Simulation summary

We ran DFT (r2SCAN) on Y3GaO6 (yttrium gallium oxide) (space group Cmc21, No. 36) (at p = 2.5 GPa) and found that its electron effective mass is 0.49 m₀.

We ran HSE06+SOC on In0.25Ga0.75Sb/InAs on AlSb(001) and found that its conduction band offset Ec(InAs) − Ec(In0.25Ga0.75Sb) is -0.744 eV, its valence band offset Ev(In0.25Ga0.75Sb) − Ev(InAs) is 0.573 eV, its theoretical energy gap of In0.25Ga0.75Sb is 0.346 eV and its theoretical energy gap of InAs is 0.175 eV.

When Ca2SBr2 (space group Pnma, No. 62) is calculated with hybrid DFT (HSE06), the theoretical min. direct gap is 3.65 eV.

When BiMn6O12P (space group F-43m, No. 216) is calculated with r²SCAN+U, the d ln M/d ln V is 0.25 and the bulk modulus is 161 GPa.

When C16H12CdN10S2 (space group P-1, No. 2) is calculated with r²SCAN+rVV10, the stiffness coefficient c44 is 13.2 GPa, the stiffness coefficient c55 is 6.7 GPa, the stiffness coefficient c66 is 4.8 GPa, the stiffness coefficient c14 is 1.4 GPa, the stiffness coefficient c15 is 0.0 GPa and the stiffness coefficient c16 is -4.8 GPa.

We ran r²SCAN+rVV10 on NbPd3Se4 (space group P-43m) and found that its imaginary part of the dielectric constant due to interband transitions at 3 eV is 5.6 and its imaginary part of the dielectric constant due to interband transitions at 5 eV is 4.5.

We ran DFT (r2SCAN) on Er12Re5C15 (space group P-62m) and found that its 5d-projected local density of states at the Fermi level per eV per erbium atom is 0.27, its 5d-projected local density of states at the Fermi level per eV per rhenium atom is 0.24 and its 2p-projected local density of states at the Fermi level per eV per carbon atom is 0.081.

As measured, TaKO3 (Pm-3m) has an electronic permittivity of 4.592 and a refractive index of 2.24 (cubic, single crystal, at 623 nm). We ran hybrid DFT (HSE06) on cubic TaKO3 and found that its high-frequency dielectric constant is 4.53, its real part of the refractive index is 2.13, its n_max − n_min is 0.000, its R (below Eg) is 0.130 and its electronic polarizability αe is 8.20 Å³ per formula unit.